RuPt (#166) by r2SCAN -> energy above hull (E_hull) 26 meV per atom, cohesive energy 6.00 eV per atom, total DOS at the Fermi energy 0.86 per eV per atom, band-structure Sommerfeld coefficient γ_band 4.08 mJ/(mol K²), crystal density 17.02 g/cc, E_form (SOC) -0.003 eV per atom
ZrTiSi4 (#12) by PBEsol+DMFT -> Sommerfeld coefficient 9.486 mJ/(mol K²)
Pt2Au2Zn3 (C2/m) by r2SCAN -> energy above hull (E_hull) 99 meV per atom, cohesive energy 3.57 eV per atom, total DOS at the Fermi energy 0.25 per eV per atom, band-structure Sommerfeld coefficient γ_band 4.06 mJ/(mol K²), crystal density 14.44 g/cc, E_form (SOC) -0.325 eV per atom
YAl2Sn2 (Cmcm) by r2SCAN -> energy above hull (E_hull) 95 meV per atom, cohesive energy 3.85 eV per atom, total DOS at the Fermi energy 0.43 per eV per atom, band-structure Sommerfeld coefficient γ_band 5.05 mJ/(mol K²), crystal density 5.70 g/cc, E_form (SOC) -0.289 eV per atom
Rb3TlF7 (#8) by r2SCAN -> energy above hull (E_hull) 77 meV per atom, cohesive energy 3.30 eV per atom, total DOS at the Fermi energy 0.22 per eV per atom, band-structure Sommerfeld coefficient γ_band 5.6 mJ/(mol K²), crystal density 4.45 g/cc, E_form (SOC) -2.337 eV per atom
Mg4IrPd3 (P4/mmm) by r2SCAN -> energy above hull (E_hull) 0.0 meV per atom, cohesive energy 3.93 eV per atom, total DOS at the Fermi energy 0.24 per eV per atom, band-structure Sommerfeld coefficient γ_band 4.64 mJ/(mol K²), crystal density 8.24 g/cc, E_form (SOC) -0.634 eV per atom
WMnPd14 (#123) by r2SCAN -> energy above hull (E_hull) 24 meV per atom, cohesive energy 4.42 eV per atom, total DOS at the Fermi energy 0.85 per eV per atom, band-structure Sommerfeld coefficient γ_band 32.2 mJ/(mol K²), crystal density 12.05 g/cc, E_form (SOC) -0.133 eV per atom
Lu2ZnO4 (#12) by r2SCAN -> heat capacity at constant volume (50 K) 30.1 J/(mol K), heat capacity at constant volume (100 K) 67.9 J/(mol K), heat capacity at constant volume (200 K) 116.9 J/(mol K), heat capacity at constant volume (298 K) 140.7 J/(mol K), heat capacity at constant volume (600 K) 164.5 J/(mol K), heat capacity at constant volume (1000 K) 170.8 J/(mol K)
Lu2NiIrAl4 (#38) by PBEsol+DMFT -> Sommerfeld coefficient 10.976 mJ/(mol K²)
YMn7O12 (#204) by r2SCAN -> energy above hull (E_hull) 45 meV per atom, cohesive energy 5.34 eV per atom, total DOS at the Fermi energy 0.16 per eV per atom, band-structure Sommerfeld coefficient γ_band 7.6 mJ/(mol K²), crystal density 5.45 g/cc
Nb3MnB7 (#63) by r2SCAN -> energy above hull (E_hull) 28 meV per atom, cohesive energy 6.67 eV per atom, total DOS at the Fermi energy 0.27 per eV per atom, band-structure Sommerfeld coefficient γ_band 7.0 mJ/(mol K²), crystal density 6.77 g/cc
IrNi2Sb6 (P-31m), (10-10) surface, 11.5 Å film by PBEsol+DMFT -> Sommerfeld coefficient 12.753 mJ/(mol K²)
V3Rh4Cu (#51) by r2SCAN -> energy above hull (E_hull) 39 meV per atom, cohesive energy 5.31 eV per atom, total DOS at the Fermi energy 0.57 per eV per atom, band-structure Sommerfeld coefficient γ_band 10.80 mJ/(mol K²), crystal density 9.83 g/cc
Ba2Ir2Sn (C2/c) by r2SCAN -> energy above hull (E_hull) 98 meV per atom, cohesive energy 4.77 eV per atom, total DOS at the Fermi energy 0.21 per eV per atom, band-structure Sommerfeld coefficient γ_band 2.45 mJ/(mol K²), crystal density 9.55 g/cc, E_form (SOC) -0.442 eV per atom
B2 YCu by PET-OMAD-S (machine-learned potential) -> average linear thermal expansion coefficient at 300 K 14.16 ppm/°C, mode-averaged Grüneisen parameter at T = 300 K 1.528, Cp (300 K) 49.58 J/(mol K), entropy (298.15 K) 85.12 J/(mol K)
CdCN2 (C2/m) by PBEsol -> average linear thermal expansion coefficient at 300 K 10.25 ppm/°C, mode-averaged Grüneisen parameter at T = 300 K 1.254, Cp (300 K) 70.76 J/(mol K), entropy (298.15 K) 84.60 J/(mol K)
Ca6Ag5In (#65) by r2SCAN -> energy above hull (E_hull) 31 meV per atom, cohesive energy 2.76 eV per atom, total DOS at the Fermi energy 0.68 per eV per atom, band-structure Sommerfeld coefficient γ_band 19.1 mJ/(mol K²), crystal density 4.83 g/cc
Pd5SbGe (#123) by PBEsol+DMFT -> Sommerfeld coefficient 5.964 mJ/(mol K²)
AcCI (#12) by r2SCAN+rVV10 -> energy above hull (E_hull) 0.0 meV per atom, cohesive energy 5.38 eV per atom, total DOS at the Fermi energy 0.29 per eV per atom, band-structure Sommerfeld coefficient γ_band 2.07 mJ/(mol K²), crystal density 6.56 g/cc, E_form (SOC) -1.031 eV per atom
Fe7Co3 (#156) by PBEsol+DMFT -> Sommerfeld coefficient 147.2 mJ/(mol K²)
Ca4SbNTe (Cmcm) by r2SCAN+rVV10 -> heat capacity at constant volume (50 K) 51.1 J/(mol K), heat capacity at constant volume (100 K) 105.7 J/(mol K), heat capacity at constant volume (200 K) 147.7 J/(mol K), heat capacity at constant volume (298 K) 161.0 J/(mol K), heat capacity at constant volume (600 K) 170.8 J/(mol K), heat capacity at constant volume (1000 K) 172.9 J/(mol K)
La2AgSi3 (#44) by r2SCAN -> energy above hull (E_hull) 23 meV per atom, cohesive energy 4.84 eV per atom, total DOS at the Fermi energy 0.49 per eV per atom, band-structure Sommerfeld coefficient γ_band 7.02 mJ/(mol K²), crystal density 5.77 g/cc
TiMoIr6 (#123) by r2SCAN -> energy above hull (E_hull) 0.0 meV per atom, cohesive energy 7.22 eV per atom, total DOS at the Fermi energy 0.32 per eV per atom, band-structure Sommerfeld coefficient γ_band 6.00 mJ/(mol K²), crystal density 18.77 g/cc, E_form (SOC) -0.580 eV per atom
Hf3Cu2Al3 (Cmcm) by r2SCAN -> energy above hull (E_hull) 61 meV per atom, cohesive energy 5.10 eV per atom, total DOS at the Fermi energy 0.62 per eV per atom, band-structure Sommerfeld coefficient γ_band 11.60 mJ/(mol K²), crystal density 9.10 g/cc, E_form (SOC) -0.391 eV per atom